Calculated properties

GGA-PBEsol gives Rb3YBr6 (R-3) (on the lattice of Rb3ScBr6) (remark: without LO-TO splitting) a maximum zone-center phonon frequency (no LO-TO splitting) of 197 1/cm.

GGA-PBEsol gives CaMgPH (R-3m) (+1% biaxial strain in the (11-20) plane) (remark: without LO-TO splitting) a maximum zone-center phonon frequency (no LO-TO splitting) of 1117 1/cm.

N12 gives ZnIr2Ga (Fm-3m) (remark: without LO-TO splitting) a maximum zone-center phonon frequency (no LO-TO splitting) of 228 1/cm.

CAM-B3LYP gives CsSnGaF6 (P1) (uniaxial [001] strain of -3.6%) (remark: doubtful: this method may have relaxed the cell to another structure than the given one; without LO-TO splitting) a maximum zone-center phonon frequency (no LO-TO splitting) of 578 1/cm.